DFT results

Calculations on a phosphorus vacancy (V(P)) in Al4P6S18 in C2 (site 4c at 0.19 0.19 0.17, in the growth that favours it most) with r2SCAN+rVV10 with HSE06 band edges (remark: further charges may be stable) yield a defect formation energy at mid-gap of 1.90 eV.
With r2SCAN with HSE06 band edges, we obtain for a calcium-on-dysprosium substitution (Ca(Dy)) in A-type dysprosium(III) oxide (in the growth that favours it most) a defect formation energy at mid-gap of -0.58 eV.
With r2SCAN+rVV10 with HSE06 band edges, we obtain for Li on Cd's site in Cd2ZnSe3 in Imm2 (in the growth that favours it most) (remark: further charges may be stable) a defect formation energy at mid-gap of 0.27 eV.
With r2SCAN with HSE06 band edges, we obtain for a fluorine-on-oxygen substitution (F(O)) in calcium wolframate in I4_1/a (in the growth that favours it most) (remark: further charges may be stable) a defect formation energy at mid-gap of 0.41 eV.
Calculations on a sulfur antisite on the selenium site (S(Se)) in Ag2Ga2S3Se in C2 (in the growth that favours it most) with r2SCAN with HSE06 band edges yield a defect formation energy at mid-gap of 0.00 eV.
With r2SCAN with HSE06 band edges, we obtain for a lithium-on-beryllium substitution (Li(Be)) in chalcopyrite BeGeN2 (in equilibrium with the phases into which the crystal would decompose) (remark: further charges may be stable) a defect formation energy at mid-gap of 1.28 eV.
With r2SCAN with HSE06 band edges, we obtain for a barium vacancy (V(Ba)) in BaIn2O4 in P2_1/m (in the growth that favours it most) a defect formation energy at mid-gap of 2.25 eV.
With r2SCAN+rVV10 with HSE06 band edges, we obtain for interstitial Te in Mg3CdTe4 in P-43m (in the growth that favours it most) a defect formation energy at mid-gap of 1.77 eV.
Calculations on a Nd atom occupying an In lattice site in In2TeO6 (indium tellurate) in P321, No. 150 (Wyckoff position 3e (0.37, 0, 0), at the chemical potential limit most favorable to the defect) with r2SCAN with HSE06 band edges yield a defect formation energy at mid-gap of 0.24 eV.
Calculations on interstitial oxygen (O(i)) in MoO6Te in R-3 (in equilibrium with the phases into which the crystal would decompose) with r2SCAN with HSE06 band edges yield a defect formation energy at mid-gap of 1.96 eV.
Calculations on S vacancy in InS in Pnnm (in the growth that favours it most) with r2SCAN with HSE06 band edges yield a defect formation energy at mid-gap of 1.09 eV.
Calculations on a magnesium-on-sodium substitution (Mg(Na)) in DyNaSe2 in R-3m (in the growth that favours it most) with r2SCAN+rVV10 with HSE06 band edges yield a defect formation energy at mid-gap of -0.58 eV.
With r2SCAN with HSE06 band edges, we obtain for Ba on K's site in KNaNdTaO5 in P4/nmm (in the growth that favours it most) (remark: further charges may be stable) a defect formation energy at mid-gap of -0.82 eV.
With r2SCAN with HSE06 band edges, we obtain for hydrogen in an interstitial position (H(i)) in alpha-zinc metaphosphate (in the growth that favours it most) a defect formation energy at mid-gap of 1.19 eV.
Calculations on Cl on S's site in CsSCN in Pnma (in equilibrium with the phases into which the crystal would decompose) with r2SCAN+rVV10 with HSE06 band edges yield a defect formation energy at mid-gap of 2.10 eV.
Calculations on an antimony antisite on the sulfur site (Sb(S)) in AlCdSSb in R3m (in the growth that favours it most) with r2SCAN+rVV10 with HSE06 band edges (remark: further charges may be stable) yield a defect formation energy at mid-gap of 0.46 eV.